Calculated properties

Hf3Ti3Ge2Si in P-62m | PBEsol+DMFT | Sommerfeld constant 11.610 mJ/(mol K²)
FeWSe₄ in P2/c, no. 13 | PBEsol+DMFT | Sommerfeld constant 11.490 mJ/(mol K²)
Hf2NbAlC4 in Pmmm | PBEsol+DMFT | Sommerfeld constant 2.568 mJ/(mol K²)
V2TiReS8 in Pmm2, Pmm2 order with 57% unlike pairs | PBEsol+DMFT | Sommerfeld constant 28.85 mJ/(mol K²)
Nb₇S₁₂ in C2/m, no. 12, nanosheet, 1 ML | PBEsol+DMFT | Sommerfeld constant 55.42 mJ/(mol K²)
Ti₂TaPb in P4/mmm, no. 123 | PBEsol+DMFT | Sommerfeld constant 6.944 mJ/(mol K²)
Pd3InSn2 in P6/mmm, P6/mmm order with 60% unlike pairs | PBEsol+DMFT | Sommerfeld constant 3.240 mJ/(mol K²)
antiperovskite Cr₃NAs | PBEsol+DMFT | Sommerfeld constant 22.295 mJ/(mol K²)
hexagonal Co₂Ge | PBEsol+DMFT | Sommerfeld constant 13.590 mJ/(mol K²)
RuCo₂Ni in Cm, no. 8, +1.5% biaxial strain parallel to (010) | PBEsol+DMFT | Sommerfeld constant 38.244 mJ/(mol K²)
V₃Ir₃Ge₂Si in P-62m, no. 189 | PBEsol+DMFT | Sommerfeld constant 141.12 mJ/(mol K²)
YRhPO in P4/nmm, (101) surface, 10.5 Å film | PBEsol+DMFT | Sommerfeld constant 0.700 mJ/(mol K²)
V₅S₄ in I4/m, no. 87, uniaxially strained by +0.5% along [001] | PBEsol+DMFT | Sommerfeld constant 19.350 mJ/(mol K²)
ScRhInAl₄ in P4/mmm, no. 123 | PBEsol+DMFT | Sommerfeld constant 4.760 mJ/(mol K²)
InCoS₂ in P6₃/mmc, no. 194 | PBEsol+DMFT | Sommerfeld constant 4.212 mJ/(mol K²)
MnGa2Al6 in P-62m | PBEsol+DMFT | Sommerfeld constant 7.353 mJ/(mol K²)